DFT results

## In2Te2S (Imm2)
r2SCAN and r2SCAN+rVV10 results
remark: signs depend on the cell's orientation
Pockels tensor component r51 (electronic part): 5.15 pm/V
Pockels tensor component r13 (electronic part): 4.60 pm/V
Pockels tensor component r23 (electronic part): -3.20 pm/V
Pockels tensor component r42 (electronic part): -3.74 pm/V
Pockels tensor component r33 (electronic part): 2.18 pm/V

## Na4Al3Si3O12Cl (P-43n)
r2SCAN results
remark: signs depend on the cell's orientation
Pockels tensor component r41 (electronic part): -0.25 pm/V

## triclinic RhSi3P2 (P1)
r2SCAN results
remark: signs depend on the cell's orientation
Pockels tensor component r33 (electronic part): 2.17 pm/V
Pockels tensor component r53 (electronic part): 0.91 pm/V
Pockels tensor component r31 (electronic part): 0.92 pm/V
Pockels tensor component r12 (electronic part): 0.56 pm/V
Pockels tensor component r32 (electronic part): -0.64 pm/V
Pockels tensor component r43 (electronic part): -0.65 pm/V

## rhombohedral Ca2ZrSnO6 (R3)
r2SCAN results
remark: signs depend on the cell's orientation
Pockels tensor component r33 (electronic part): 0.63 pm/V
Pockels tensor component r22 (electronic part): -0.28 pm/V
Pockels tensor component r11 (electronic part): 0.02 pm/V
Pockels tensor component r13 (electronic part): 0.00 pm/V
Pockels tensor component r51 (electronic part): 0.00 pm/V
Pockels tensor component r41 (electronic part): 0.00 pm/V

## tetragonal ZnInAlS4 (I-4)
r2SCAN results
remark: signs depend on the cell's orientation
Pockels tensor component r41 (electronic part): -1.66 pm/V
Pockels tensor component r63 (electronic part): -1.62 pm/V
Pockels tensor component r51 (electronic part): -0.36 pm/V
Pockels tensor component r13 (electronic part): -0.35 pm/V